trirutile zinc tantalate by r2SCANh => volume of the conventional unit cell 205.2 Å³, number of formula units Z 2, volume per atom 11.40 Å³
In2Se2S (space group I41md) by r2SCAN => cell volume V (20 atoms) 680.8 Å³
Ta5Au (space group Cmmm) by HSE06 => unit cell volume 213.2 Å³, number of formula units Z 2
SrHfRu2Ge2 (space group Pmn21) by PBE => unit-cell volume 232.9 Å³, number of formula units Z 2
Ga3P2Sb (space group P-4m2) by PET-MAD-S 1.6+D3(BJ) (machine-learned potential) => unit-cell volume (Z = 2) 270.1 Å³
CrZnSbTe (space group P63mc) by r2SCAN => cell volume 199.7 Å³, number of formula units Z 2
ordered Al0.75Ga0.25Bi (space group P-43m) by PET-OMAD-S (machine-learned potential) => unit cell volume (8 atoms) 255.9 Å³
GaAl2BN4 (space group P3m1) by MACE-MPA-0 (machine-learned potential) => unit-cell volume 78.01 Å³, number of atoms in the cell 8
TiMn2Co4Si (space group P4/mmm) by r2SCAN => unit cell volume (8 atoms) 93.12 Å³
ordered Ca3Mo0.5W0.5O6 (space group R-3) by PBEsol => volume of the conventional unit cell (hexagonal axes, 60 atoms) 823.2 Å³
MgZr2 (space group C2/m) by EAM (force field) => unit cell volume 134.9 Å³, number of atoms in the cell 6
Mg5Zn2Se7 (space group Immm) by PET-OMat-S (machine-learned potential) => conventional cell volume (28 atoms) 574.2 Å³
HfMnGe (space group P-62m) by r2SCAN => cell volume 149.0 Å³, number of atoms in the cell 9, volume per atom 16.56 Å³
marcasite-type MnSb2 (space group Pnnm) by r2SCAN => conventional cell volume (6 atoms) 145.9 Å³
CsUTiTe5 (space group Pmma) by r2SCAN+rVV10 => conventional cell volume (16 atoms) 538.1 Å³, volume per atom 33.63 Å³
HfMnIr2Co2Ga2 (space group P-4m2) by LDA => unit-cell volume 104.8 Å³, number of atoms in the cell 8
ordered ZnSe0.5Te0.5 (space group P4/mmm) by LDA => conventional cell volume (4 atoms) 79.13 Å³, volume per atom 19.78 Å³
Ba2LuPO6 (space group Fm-3m) by r2SCAN => volume of the conventional unit cell 504.5 Å³, number of formula units Z 4
V6Mn5Fe (space group Immm) by r2SCAN => unit-cell volume 318.7 Å³, number of formula units Z 2, volume per atom 13.28 Å³
Au5Ag (space group P-62m) by EAM (force field) => unit cell volume (6 atoms) 101.5 Å³, volume per atom 16.92 Å³
Hf2NbTe2 (space group I4/mmm) by vdW-DF3-opt2 => unit cell volume 236.5 Å³, number of atoms in the cell 10
anatase TiO2 (space group I41/amd) by r2SCAN => unit cell volume (12 atoms) 136.8 Å³
AuCu4InSn2 (space group Pmm2) by r2SCAN => volume of the unit cell (8 atoms) 144.5 Å³
CaGe2P2 (space group R-3m) by rVV10 => volume of the unit cell (hexagonal axes, 15 atoms) 328.6 Å³
W3Re2B4C3 (space group P3m1) by r2SCAN => unit cell volume 117.1 Å³, number of atoms in the cell 12
face-centered cubic lead by PBEsol => volume of the conventional unit cell 120.3 Å³, number of atoms in the cell 4
Ti6O (space group P-31m) by r2SCAN-L => unit cell volume 106.7 Å³, number of atoms in the cell 7
Sr3Co(CN)3 (space group P63/m) by r2SCAN => unit cell volume (20 atoms) 351.6 Å³
La3BN3F3 (space group P63/m) by r2SCAN => conventional cell volume (20 atoms) 300.2 Å³
Cs6SbTe5O11F7 (space group P1) by r2SCAN+rVV10 => cell volume V 1285 Å³, number of atoms in the cell 60
TlNiS (space group P21/c) by r2SCAN+rVV10 => unit cell volume 246.6 Å³, number of formula units Z 4, volume per atom 20.55 Å³
RbLi2PSe4 (space group I-42m) by r2SCAN+rVV10 => unit cell volume (16 atoms) 406.6 Å³, volume per atom 25.41 Å³